First-principles data

We ran PET-OMAD-S+D3(BJ) (machine-learned potential) on Li2Au2TiS4 (I-42m) and found that its unit-cell volume is 326.5 Å³ and its number of formula units Z is 2.

We ran TPSS on rock-salt BaO (Fm-3m) and found that its unit-cell volume is 170.4 Å³ and its number of atoms in the cell is 8.

We ran r²SCANh on AgZn2InTe4 (I-42m) and found that its unit-cell volume (Z = 2) is 497.9 Å³ and its volume per atom is 31.12 Å³.

When ordered Sn0.5Ge0.5 (P6_3mc, no. 186) is calculated with DFT (PBEsol), the unit-cell volume is 114.1 Å³ and the number of atoms in the cell is 4.

When Ti4ZnCoN2 (Amm2, no. 38) is calculated with DFT (r2SCAN), the unit-cell volume is 191.3 Å³ and the number of formula units Z is 2.

When Ba4Cu4TeSSe4 (P-1) is calculated with DFT (r2SCAN), the unit-cell volume is 362.0 Å³ and the number of formula units Z is 1.

We ran DFT (r2SCAN) on Si5C2Ge3 (R3m) and found that its unit-cell volume (hexagonal axes, 30 atoms) is 496.9 Å³.

When ordered NaBr0.2Cl0.8 (R-3m, no. 166) is calculated with DFT (r2SCAN), the unit-cell volume (hexagonal axes) is 686.4 Å³ and the number of atoms in the cell is 30.

We ran MACE-MPA-0 (machine-learned potential) on RuCoAl2 (P4/mmm, no. 123) and found that its unit-cell volume is 50.86 Å³ and its number of atoms in the cell is 4.

When RuMoCSi (P3m1, no. 156) is calculated with MACE-MPA-0 (machine-learned potential), the unit-cell volume (4 atoms) is 47.69 Å³ and the volume per atom is 11.92 Å³.

When GdCu4In (F-43m, no. 216) is calculated with DFT (PBEsol), the unit-cell volume (Z = 4) is 366.3 Å³ and the volume per atom is 15.26 Å³.

We ran DFT (PBEsol) on TaNbAl (I4mm, no. 107) and found that its unit-cell volume is 102.2 Å³ and its number of atoms in the cell is 6.

We ran PBE+U on TiO2 (P4_2/nmc, no. 137) and found that its unit-cell volume (Z = 2) is 61.55 Å³ and its volume per atom is 10.26 Å³.

We ran PET-MAD-S 1.6 (machine-learned potential) on TiNbCuAl5 (P4/mmm, no. 123) and found that its unit-cell volume is 122.7 Å³, its number of atoms in the cell is 8 and its volume per atom is 15.33 Å³.

We ran DFT (PBEsol) on ZrHfO4 (I-4m2, no. 119) and found that its unit-cell volume is 168.7 Å³, its number of formula units Z is 2 and its volume per atom is 14.06 Å³.

When TaO(AsO4) (Pnma, no. 62) is calculated with DFT (r2SCAN), the unit-cell volume (28 atoms) is 442.1 Å³ and the volume per atom is 15.79 Å³.

We ran DFT (PBEsol) on Sc3InGa2N6 (Cm) and found that its unit-cell volume (24 atoms) is 259.1 Å³.

When HfTiFe2H2 (Amm2, no. 38) is calculated with PET-OMat-S (machine-learned potential), the unit-cell volume is 124.2 Å³ and the number of formula units Z is 2.

We ran DFT (r2SCAN) on BeZn2S3 (P3m1, no. 156) and found that its unit-cell volume (Z = 1) is 107.1 Å³.

When Y2ScZn6Al6 (Fmmm, no. 69) is calculated with PET-OMat-S (machine-learned potential), the unit-cell volume (60 atoms) is 1093 Å³ and the volume per atom is 18.22 Å³.

When UIr2Si2 (I4/mmm, no. 139) is calculated with DFT (r2SCAN), the unit-cell volume (10 atoms) is 165.2 Å³.

When KNaTa2S6 (P4/mmm, no. 123) is calculated with PET-OMat-S (machine-learned potential), the unit-cell volume is 227.9 Å³ and the number of atoms in the cell is 10.

We ran DFT (PBEsol) on HfTiTa2Si4 (Pmmm) and found that its unit-cell volume (8 atoms) is 124.0 Å³.

We ran DFT (PBEsol) on Ge3HfO8 (C2/m, no. 12) and found that its unit-cell volume is 243.5 Å³, its number of formula units Z is 2 and its volume per atom is 10.15 Å³.